Simulation summary

* In<sub>3</sub>PAs<sub>2</sub> in Cmc2<sub>1</sub>, No. 36: r2SCAN unit cell volume (24 atoms) 660.8 Å³
* SrAg<sub>2</sub>Zn<sub>3</sub> in P6/mmm, No. 191: r2SCAN volume of the unit cell 117.4 Å³, number of formula units Z 1
* PdAg<sub>5</sub> in Cmmm, No. 65: r2SCAN unit cell volume 201.8 Å³, number of atoms in the cell 12, volume per atom 16.82 Å³
* Fe<sub>3</sub>Co<sub>2</sub>Ni in Cmmm, No. 65: MACE-MPA-0 (machine-learned potential) (remark: doubtful: it relaxed to a cell whose proportions differ from the given one's by over 8%) volume of the conventional unit cell (Z = 2) 140.2 Å³, volume per atom 11.68 Å³
* ZnAl<sub>2</sub>Se<sub>2</sub>S<sub>2</sub> in C2, No. 5: r2SCAN unit-cell volume (14 atoms) 315.4 Å³
* C49 zirconium disilicide: r²SCAN+SOC cell volume V 201.0 Å³, number of atoms in the cell 12, volume per atom 16.75 Å³
* Al<sub>3</sub>AsSb<sub>2</sub> in P3m1, No. 156: PBE volume of the conventional unit cell 167.8 Å³, number of formula units Z 1
* TaSnSi in P3<sub>2</sub>12, No. 153: PET-OMat-S (machine-learned potential) volume of the unit cell 161.0 Å³, number of formula units Z 3, volume per atom 17.89 Å³
* lithium tetrahydroborate in Cmc2<sub>1</sub>, No. 36: r2SCAN unit-cell volume 203.8 Å³, number of formula units Z 4
* UCo<sub>4</sub>Sn in F-43m, No. 216: OFR2 cell volume V (Z = 4) 322.0 Å³
* KOs<sub>2</sub>S<sub>6</sub> in Fd-3m, No. 227: PET-OMat-S (machine-learned potential) unit cell volume 1777 Å³, number of formula units Z 8
* Ni3Se8 in R-3: r²SCAN+rVV10 unit-cell volume (hexagonal axes) 625.7 Å³, number of atoms in the cell 33
* half-Heusler YPdSb in F-43m: r²SCAN+rVV10 cell volume (12 atoms) 280.8 Å³
* Pt<sub>3</sub>CoGe<sub>4</sub> in Pm, No. 6: HSE06 unit-cell volume 122.2 Å³, number of atoms in the cell 8
* Ge<sub>2</sub>Bi<sub>2</sub>Se<sub>5</sub> in Cm, No. 8: PBEsol unit cell volume 482.6 Å³, number of atoms in the cell 18
* Ca<sub>3</sub>La<sub>2</sub>C<sub>10</sub> in Immm, No. 71: r2SCAN unit cell volume 491.4 Å³, number of atoms in the cell 30
* Cd<sub>5</sub>Al<sub>2</sub> in C2/c, No. 15: r2SCAN unit-cell volume (Z = 4) 582.7 Å³
* aluminum nitride in P-6m2, No. 187: revPBE+D3(BJ) volume of the conventional unit cell (Z = 1) 17.11 Å³
* Zn<sub>7</sub>Mn<sub>2</sub>O<sub>9</sub> in Cm, No. 8: r²SCAN+U unit cell volume (Z = 2) 437.4 Å³
* Cu<sub>4</sub>Lu<sub>4</sub>Se<sub>7</sub>S in Imm2, No. 44: PBEsol unit cell volume 788.8 Å³, number of formula units Z 2
* copper chromate in P2<sub>1</sub>, No. 4: r²SCAN+U+rVV10 conventional cell volume (24 atoms) 275.3 Å³, volume per atom 11.47 Å³
* cuprous chromite in P6<sub>3</sub>/mmc, No. 194: rigid-ion Morse (force field) unit-cell volume 89.82 Å³, number of formula units Z 2, volume per atom 11.23 Å³
* Mg3 S1 Se1 Te1 in P3m1, trigonal: PET-MAD-S 1.6+D3(BJ) (machine-learned potential) conventional cell volume (6 atoms) 160.9 Å³
* Ru<sub>3</sub>PtPdNi in Pmm2, No. 25: PBE unit cell volume (Z = 1) 83.35 Å³, volume per atom 13.89 Å³